First-principles data

Mg2 P2 Zn1 [P3m1], temperature: 300, mass of: Zn, mass: 24.3; Boltzmann equation in r2SCAN+rVV10, with Zn's mass set to 24.3; κ<sub>l</sub>,avg (300 K, BTE, r2SCAN, mass of one element modified) 2.82 W/(m K); maximum directional κ<sub>L</sub> at 300 K from the r2SCAN phonon Boltzmann transport equation with one element's mass modified 3.24 W/(m K); lowest directional κ<sub>L</sub> at 300 K (r2SCAN, phonon BTE, mass of one element altered) 1.98 W/(m K); lattice thermal conductivity anisotropy κ<sub>max</sub>/κ<sub>min</sub> at 300 K with one element's mass changed (BTE, r2SCAN) 1.63; κ<sub>lat</sub> (avg., isotopically pure, 300 K, r2SCAN-BTE, mass of one element modified) 2.84 W/(m K); mean phonon Γ/ω at 300 K (r2SCAN BTE, atomic mass of one species altered) 3.81 %
Ga1 O6 Sn1 Ta1 [P4<sub>2</sub>nm]; HSE06 with spin-orbit coupling where it matters, at 300 K; m*<sub>DOS</sub>,e (HSE06) 0.72 m_e